Calculated properties

* CaAu in Cmcm: r²SCAN rms displacement at 298 K (Ca, a) 0.111 Å, rms displacement at 298 K (Ca, b) 0.108 Å, rms displacement at 298 K (Ca, c) 0.115 Å, rms displacement at 298 K (Au, a) 0.125 Å, rms displacement at 298 K (Au, b) 0.111 Å, rms displacement at 298 K (Au, c) 0.103 Å
* TiV2Ga in Cmcm: r²SCAN density 6.17 g/cm³
* beta-Ga2O3, Ge-Ti pair (Ge_Ga–Ti_Ga): PBE0 binding energy (positive if they attract) (Ge_Ga(+1) + Ti_Ga(+1) → Ge_Ga–Ti_Ga(+2)) -0.30 eV, binding energy (positive if they attract) (Ge_Ga(+1) + Ti_Ga(0) → Ge_Ga–Ti_Ga(+1)) 0.04 eV
* ordered CaSe0.25S0.75 in P4/mmm: r²SCAN electron density of states mass 0.99 m_e, effective density of conduction states at 300 K 2.5e+19 per cm³, distance to the next conduction band 0.00 eV, hole mass 0.81 m_e, hole density of states mass 1.3 m_e, effective density of valence states at 300 K 3.9e+19 per cm³
* Cs2Ag2CaBr6 in C2/m: HSE calculated least direct gap 3.90 eV, calculated band gap with spin-orbit coupling 3.76 eV
* Ti3Fe8Ga in R3m: r²SCAN with spin–orbit coupling magnetic anisotropy energy -0.012 meV per magnetic atom, spin magnetisation 1.08 T
* (304) GaAlTiO5 surface in Amm2: r²SCAN surface energy 1.21 J/m2
* hohmannite (Fe2O(SO4)2·8H2O): r²SCAN+U+rVV10 log moment slope with log volume 0.02, hydrostatic bulk modulus 33.9 GPa